Calculated properties

With DD-RSH-CAM, we obtain for Cl_S in AuPS₄ (P1̄) (site 2i at 0.33 0.97 0.83) a transition level above valence band (+1/0) of 0.75 eV, a transition level below conduction band (+1/0) of 1.68 eV, a transition level above valence band (0/-1) of 1.74 eV and a transition level below conduction band (0/-1) of 0.69 eV.

With r²SCAN+U+rVV10, we obtain for CuNiI₄ (C2) a field gradient Vzz (Cu) of -1.06 ×10²¹ V/m², a field gradient's asymmetry (Cu) of 0.33, a quadrupole coupling size (Cu) of 5.63 MHz, a highest NQR line (Cu) of 2.87 MHz, a field gradient Vzz (Ni) of 5.33 ×10²¹ V/m² and a field gradient's asymmetry (Ni) of 0.65.

Calculations on Na2PdSe2 (Cmc21) with DFT-r2SCAN (remark: signs depend on the cell's orientation) yield a piezoelectric strain coefficient (d15) of -13.4 pC/N, a piezoelectric strain coefficient (d24) of -3.8 pC/N, a piezoelectric strain coefficient (d31) of 0.0 pC/N, a piezoelectric strain coefficient (d32) of 2.7 pC/N and a piezoelectric strain coefficient (d33) of -2.0 pC/N.

Calculations on Co2PdNi3 (P3m1) with DFT-PBEsol yield a density of 9.867 g/cm³, a mean distance to the nearest neighbour of 2.454 Å, a lattice constant a of 2.524 Å, a lattice constant c of 12.21 Å and a mean distance from Pd to its 12 nearest neighbours of 2.571 Å.

Calculations on NH₄CsF₂ (Pnma) with DFT-r2SCAN yield a bulk over shear modulus of 2.15, a longitudinal sound speed of 3.06 km/s, a transverse sound speed of 1.64 km/s, a mean sound speed of 1.83 km/s, a Debye temperature of 234 K and a minimum lattice thermal conductivity of 0.65 W/(m K).

With r²SCAN+rVV10, we obtain for C₁₀H₁₂Br₄CoN₂ (P1̄) a mean Bader charge (N) of -1.35 e, a mean Bader charge (H) of 0.19 e, a mean Bader charge (Co) of 1.01 e, a mean Bader charge (C) of 0.20 e and a mean Bader charge (Br) of -0.65 e.

Calculations on SiC (P63mc) with DFT-r2SCAN (remark: signs depend on the cell's orientation) yield a piezoelectric strain coefficient (d15) of 0.1 pC/N, a piezoelectric strain coefficient (d31) of 0.0 pC/N and a piezoelectric strain coefficient (d33) of 0.1 pC/N.

Calculations on Rb₂CdZn₃F₁₂ (R3̄m) with DFT-r2SCAN yield a magnetisation of 0.084 T and a spin polarisation at Fermi level of -96 %.

Calculations on BaCa4Cu2N4 (P4/ncc) (at 300 K) with DFT-r2SCAN yield a lattice thermal conductivity (a) of 3.5 W/(m K), a lattice thermal conductivity (b) of 3.5 W/(m K) and a lattice thermal conductivity (c) of 4.6 W/(m K).

With r²SCAN+D3(BJ), we obtain for HfSn₃S₆Se₂ (P3m1) (-3% biaxial strain in the (10-10) plane) an energy relative to the unstrained cell of 13.04 meV/atom and a mean in-plane stress, positive in tension of -3.067 GPa.

Calculations on NaNbS₂ (P6̄m2) with PBEsol+DMFT yield a largest lasting moment of a d shell in the paramagnet of 0.000 μB and a largest instantaneous moment of a d shell of 1.658 μB.

Calculations on CaSbF5 (P21/c) with DFT-r2SCAN yield an electron Frohlich coupling of 4.83, an electron polaron binding of 261 meV, an electron polaron mass of 3.4 m_e, a hole Frohlich coupling of 8.82 and a mean longitudinal polar phonon of 50 meV.

With DFT-r2SCAN, we obtain for TiAg (Pm3̄m) a density of states within about 0.2 eV of the Fermi level of 0.760 states/eV per atom, a mean Fermi velocity of 3.760 10⁵ m/s, a spin polarisation near the Fermi level of 10.34 % and a largest spin moment on one atom of 0.922 μB.

With r²SCAN+rVV10, we obtain for P21/m HfSe3(10-1) on P-4m2 AlInAs2(100) [zincblende (110)] a work of separation of 0.71 J/m², a shortest distance across of 2.32 Å and an interface dipole of 1.10 eV.

Calculations on CsYZnSe₃ (Cmcm) with r²SCAN+rVV10 yield an electron density of states mass of 0.93 m_e, an effective density of conduction states at 300 K of 2.2e+19 per cm³, a distance to the next conduction band of 0.22 eV, a hole mass of 0.68 m_e, a hole density of states mass of 1.2 m_e and an effective density of valence states at 300 K of 3.1e+19 per cm³.

With rVV10, we obtain for ZrTi₂Te₆ (P3̄1m) a lowest optical phonon at the zone centre (negative if imaginary) of 70.71 cm⁻¹.

Calculations on valence-band holes in Sb₂S₃ (P1̄) with r²SCAN + spin-orbit coupling yield a highest power factor over relaxation time (300 K) of 6.8 ×10¹⁰ W/(m K² s), a highest power factor over relaxation time (600 K) of 13 ×10¹⁰ W/(m K² s) and a highest power factor over relaxation time (900 K) of 18 ×10¹⁰ W/(m K² s).

Calculations on Ag₂Ga₂Bi (P4/mbm) with DFT-r2SCAN yield a plasma frequency of 6.50 eV, a rms Fermi velocity of 9.35 ×10⁵ m/s, a resistivity times mean free path of 11.5 ×10⁻¹⁶ Ω m², a lowest plasma frequency of 6.05 eV, a highest plasma frequency of 7.31 eV and a resistivity times mean free path along best axis of 9.64 ×10⁻¹⁶ Ω m².

With r²SCAN with HSE06 band edges, we obtain for V_O in BaSr₃O₄ (Cmmm) (site 4h at 0.26 0 0.5) (remark: further charges may be stable) a transition level above valence band (+2/+1) of 2.43 eV, a transition level below conduction band (+2/+1) of 1.74 eV, a transition level above valence band (+1/0) of 4.00 eV and a transition level below conduction band (+1/0) of 0.17 eV.

With r²SCAN with HSE06 band edges, we obtain for Hᵢ in perovskite CaSnO₃ (in the growth that favours it most) a formation energy with Fermi level at valence band top (charge +1) of -1.98 eV and a formation energy with Fermi level at valence band top (charge 0) of 2.19 eV.

With r²SCAN+rVV10, we obtain for HgC₄N₂H₄Cl₂ (C2/m) a quadrupole coupling size (Cl) of 16.1 MHz and a highest NQR line (Cl) of 8.08 MHz.

With DFT-r2SCAN, we obtain for MnNi₅Ge (P4/mmm) a reflectance (450 nm) of 59 %, a reflectance (550 nm) of 64 %, a reflectance (633 nm) of 61 % and a reflectance (650 nm) of 61 %.

Calculations on ScZrRuCu (P4mm) with DFT-PBEsol yield a density of states within about 0.2 eV of the Fermi level of 0.789 states/eV per atom, a shear modulus (Hill average) of 53.92 GPa, a Young's modulus (Hill average) of 142.5 GPa, an elastic constant C11 of 221.8 GPa, an elastic constant C12 of 98.67 GPa and an elastic constant C13 of 97.25 GPa.

Calculations on LiSrTa₂O₆F (Imma) with r²SCAN shifted to the HSE06 gap yield a refractive index at 589 nm (along a) of 1.97, a refractive index at 589 nm (along b) of 2.03 and a refractive index at 589 nm (along c) of 2.00.